RuCo$_{5}$Cu (P-6m2, No. 187) by SevenNet-l3i5 (machine-learned potential) -> volume of the unit cell 163.3 Å³, number of formula units Z 2, volume per atom 11.67 Å³
K$_{2}$LuTe$_{2}$Cl (P6$_{3}$/mmc, No. 194) by r²SCAN+rVV10 -> unit cell volume (Z = 2) 392.4 Å³
LaNi2Ge2 (I4/mmm) by HSE -> cell volume 172.5 Å³, number of atoms in the cell 10
BaNiAs (P-6m2, No. 187) by r²SCAN+rVV10 -> volume of the conventional unit cell (3 atoms) 70.65 Å³
CdAlGe$_{3}$Si$_{3}$AsS (R3m, No. 160) by r²SCAN -> conventional cell volume (hexagonal axes) 671.7 Å³, number of formula units Z 3
Ba2C3 (Pnnm) by MACE-MPA-0+D3(BJ) (machine-learned potential) (remark: doubtful: it relaxed to a cell whose proportions differ from the given one's by over 8%) -> volume of the conventional unit cell (10 atoms) 225.8 Å³
PbTaNb$_{2}$O$_{6}$ (Amm2, No. 38) by SevenNet-l3i5 (machine-learned potential) -> unit cell volume 270.4 Å³, number of formula units Z 2
Sn$_{7}$S$_{2}$Se$_{5}$ (C2/m, No. 12) by GGA-PBEsol -> unit cell volume (28 atoms) 712.3 Å³
Al$_{2}$CS (P-4m2, No. 115) by PET-OMat-S (machine-learned potential) -> unit cell volume (4 atoms) 61.90 Å³
SrAg$_{2}$Hg (Cmcm, No. 63) by GGA-PBE -> cell volume 405.8 Å³, number of formula units Z 4
LaOS (I4/mmm, No. 139) by GGA-PBE -> volume of the conventional unit cell (12 atoms) 249.7 Å³
half-Heusler LuNiSb (F-43m) by AM05 -> unit-cell volume 235.3 Å³, number of formula units Z 4, volume per atom 19.61 Å³
Ru3Ni2Cu (P4mm) by BEEF-vdW -> cell volume 77.11 Å³, number of atoms in the cell 6, volume per atom 12.85 Å³
NbVSn$_{2}$S$_{6}$Se$_{2}$ (Cm, No. 8) by r²SCAN -> volume of the conventional unit cell 559.8 Å³, number of formula units Z 2
LaRuSiH (P4/nmm, No. 129) by r²SCAN -> volume of the unit cell 136.4 Å³, number of atoms in the cell 8, volume per atom 17.05 Å³
Ca$_{2}$SeTe (P-6m2, No. 187) by r²SCAN -> volume of the conventional unit cell 144.8 Å³, number of formula units Z 1, volume per atom 36.19 Å³
SiGe (Pmm2) by optB88-vdW -> unit cell volume (8 atoms) 176.7 Å³
FeNi$_{4}$Cd$_{3}$ (P4/mmm, No. 123) by MACE-MPA-0 (machine-learned potential) -> cell volume 116.0 Å³, number of atoms in the cell 8
WMo$_{2}$N$_{3}$ (P-6m2, No. 187) by PET-MAD-S 1.6 (machine-learned potential) -> unit cell volume 120.0 Å³, number of formula units Z 2
BaP$_{3}$ (P2$_{1}$/c, No. 14) by PET-MAD-S 1.6 (machine-learned potential) -> unit-cell volume 405.6 Å³, number of atoms in the cell 16
BaAsN (P-6m2, No. 187) by r²SCAN+rVV10 -> unit cell volume (Z = 2) 155.8 Å³
MnZrF$_{6}$ (R-3, No. 148) by r²SCAN+U -> unit cell volume (hexagonal axes, 24 atoms) 394.6 Å³
Mo$_{5}$W (P4/mmm, No. 123) by HSE -> cell volume V 92.87 Å³, number of formula units Z 1, volume per atom 15.48 Å³
V$_{3}$Mo$_{2}$ (R-3m, No. 166) by mBEEF -> volume of the unit cell (hexagonal axes) 209.7 Å³, number of formula units Z 3
GdMoO$_{4}$Cl (C2/m, No. 12) by r²SCAN+U -> volume of the conventional unit cell 498.4 Å³, number of formula units Z 4
Cs$_{2}$CoO$_{3}$ (Cmcm, No. 63) by r²SCAN+U+rVV10 -> volume of the unit cell 523.2 Å³, number of atoms in the cell 24
ordered InP$_{0.2}$As$_{0.8}$ (Cm, No. 8) by MACE-MPA-0 (machine-learned potential) -> volume of the conventional unit cell 580.3 Å³, number of atoms in the cell 20, volume per atom 29.02 Å³
PbIn15O24 (P1) by HSE -> unit cell volume (Z = 2) 1058 Å³, volume per atom 13.22 Å³
Nb5P6 (P63/mcm) by GGA-PBE -> volume of the conventional unit cell (22 atoms) 373.3 Å³, volume per atom 16.97 Å³
PbHfSe$_{3}$ (Amm2, No. 38) by PET-MAD-S 1.6 (machine-learned potential) -> volume of the conventional unit cell 289.9 Å³, number of formula units Z 2
TiNiSi-type MnCoGe by r²SCAN -> conventional cell volume (Z = 4) 155.8 Å³, volume per atom 12.98 Å³
In$_{2}$GaAlP$_{4}$ (Cm, No. 8) by PET-OMAD-S (machine-learned potential) -> cell volume V 363.0 Å³, number of formula units Z 2